First-principles data

When MnCoPtNi (Pmmm) is calculated with PBE, the cell volume is 50.71 Å³ and the number of atoms in the cell is 4.
We ran MACE-MPA-0 (machine-learned potential) on BaYLi₂O₅ (P4/mmm) (remark: doubtful: it relaxed to a cell whose proportions differ from the given one's by over 8%) and found that its cell volume is 112.7 Å³ and its number of atoms in the cell is 9.
When In₂TeS (Ima2) is calculated with PBEsol, the cell volume is 443.5 Å³, the number of formula units Z is 4 and the volume per atom is 27.72 Å³.
We ran optB88-vdW on Ca₂La₂Rh (P4/mmm) and found that its cell volume is 180.5 Å³ and its number of formula units Z is 1.